Simulation summary

Crystal	Symmetry	Case	Method	Remark	Result
Co2SbAsO2	P21	-	r2SCAN+rVV10	-	ΔHf -0.6 eV per atom
SrCaCuGe2Si	Fmmm	titanium replacing calcium (Ti_Ca), 1 out of 4	AM05	doubtful: the run may have ended in a false, metastable or unconverged electronic or spin state	DOS within ~0.4 eV of EF 0.389 states/eV per atom; total spin magnetic moment of the cell 0.002 μB; maximum spin magnetic moment on a single atom 0.002 μB
gadolinium nickelate (GdNiO3)	R-3c	-	r2SCAN+U	-	σ_abs/V for a small spherical nanoparticle in water at λ = 400–700 nm 17 μm²/μm³; σ_abs/V for a small spherical nanoparticle in water at λ = 700–1350 nm 15 μm²/μm³
Ca2CoFe2N3	Fddd	-	r2SCAN	-	volume 14 Å^3/atom
ScPt6Sn	P4/mmm	-	r2SCAN	-	resistivity–mean free path product along the worst axis 17.0 ×10⁻¹⁶ Ω m²
BaGeO3	P212121	Tm on Ba's site, in the growth that favours it most	r2SCAN with HSE06 band edges	-	energy of formation for net charge +1 with the electron chemical potential at the VBM -2.14 eV; energy of formation for net charge -1 with the electron chemical potential at the VBM 6.00 eV
CeOsSi3	I4mm	-	r2SCAN	-	ε2 at 3 eV excluding the intraband (Drude) term 17; ε2 at 5 eV excluding the intraband (Drude) term 11
TiGeTe	P4/nmm	-	r2SCAN+rVV10	-	electric field gradient Vzz at Ti 0.16 ×10²¹ V/m²; asymmetry parameter η of the Ti EFG tensor 0.00; Ti quadrupolar coupling magnitude 0.957 MHz; position of the highest-frequency peak in the titanium NQR spectrum 0.205 MHz; electric field gradient Vzz at Ge -13.1 ×10²¹ V/m²; asymmetry parameter η of the Ge EFG tensor 0.00
CaTeSe2	P4/mmm	-	HSE06	-	calculated bandgap 0.0 eV
Sb3Al on amorphous HfO2	-	-	r2SCAN	a learned potential made the glass	metal work function after separation from the dielectric 4.363 eV; unrelaxed work of separation 1.299 J/m²
Ba8IrAg2Au	P2/m	-	r2SCAN	-	G 7.0 GPa; modulus of elasticity in tension 18.4 GPa; negative ratio of transverse to axial strain 0.31; crystal density 4.87 g/cm3; K 15.8 GPa; A^U 0.80
BaGa2B2O7	R32	-	RS-DDH	-	calculated bandgap 7.7 eV
AgCd2AlSe4	I-42m	T = 300 K	r2SCAN+rVV10	-	wavenumber below which vibrational modes carry 50% of the heat current 20 1/cm; wavenumber below which vibrational modes carry 90% of the heat current 62 1/cm
CuMgF5	C2/c	neutral magnesium vacancy (V_Mg), Mg-rich regime	r2SCAN	-	formation enthalpy 12.8 eV
Ba4MgAg3	Pmm2	-	r2SCAN	metallic, and in good metals electrons carry most of the heat	bulk-to-shear modulus ratio 2.37; P-wave velocity VP 2.53 km s⁻¹; transverse sound velocity 1.32 km s⁻¹; vm 1.47 km s⁻¹; θ_Debye 130 K; κL,min 0.25 W/m·K
SrMn2(PO4)2	P-1	-	r2SCAN+U	-	density-of-states mass of conduction electrons 0.38 m0; electron effective density of states (Nc) at room temperature 5.9e+18 cm⁻³; separation between the lowest conduction band and the next one of the same spin 0.83 eV; energy distance to the bottom of the conduction band of opposite spin 0.05 eV; effective mass of a hole (m*h) 44 m0; density of states effective mass of holes 9.1 m0
CaNb2O4	Pbcm	holes	HSE06 with spin–orbit coupling	-	thermoelectric power at 900 K and a carrier density of 1e+18 cm⁻³ 592 μV K⁻¹; thermoelectric power at 900 K and a carrier density of 1e+19 cm⁻³ 395 μV K⁻¹; thermoelectric power at 900 K and a carrier density of 1e+20 cm⁻³ 207 μV K⁻¹; thermoelectric power at 900 K and a carrier density of 1e+21 cm⁻³ 78 μV K⁻¹
Na6Po2O	P-3m1	-	r2SCAN with spin–orbit coupling	-	valence-band spin splitting 0.00 meV; valence-band spin-splitting strength αv 0.00 eV Å; CB spin splitting 0.00 meV; conduction band spin splitting parameter αc 0.00 eV Å
NdZnPO	R-3m	-	r2SCAN	-	NN Nd–O separation 2.37 Å; NN Zn–P separation 2.40 Å
Rb3OsBr2F6	P-3m1	-	r2SCAN	-	magnetization M 0.0 μ_B/atom
DyLuCu2O2Se2	P4mm	-	r2SCAN	4f levels left out	calculated bandgap 1.6 eV
KLiO	Cmce	valence-band holes	r2SCAN with spin–orbit coupling	-	thermoelectric power at room temperature and a carrier density of 1e+18 cm⁻³ 815 μV K⁻¹; thermoelectric power at room temperature and a carrier density of 1e+19 cm⁻³ 617 μV K⁻¹; thermoelectric power at room temperature and a carrier density of 1e+20 cm⁻³ 418 μV K⁻¹; thermoelectric power at room temperature and a carrier density of 1e+21 cm⁻³ 220 μV K⁻¹
rock-salt magnesium oxide	-	boron-gallium pair (B_Mg–Ga_Mg)	r2SCAN	-	metastable double donor level (2+/+) above Ev 4.45 eV; metastable donor level (+/0) above Ev 4.06 eV; metastable acceptor level (0/-) above Ev 5.10 eV
YGeF7	P21	-	r2SCAN	-	rms displacement u_rms of Y along [100] at T = 298 K 0.073 Å; root mean square displacement (RMSD) of Y along the crystallographic b axis at 298 K 0.073 Å; square root of the c-axis mean-square displacement (MSD) of Y at 298 K 0.070 Å; rms displacement u_rms of Ge along [100] at T = 298 K 0.070 Å; root mean square displacement (RMSD) of Ge along the crystallographic b axis at 298 K 0.072 Å; square root of the c-axis mean-square displacement (MSD) of Ge at 298 K 0.067 Å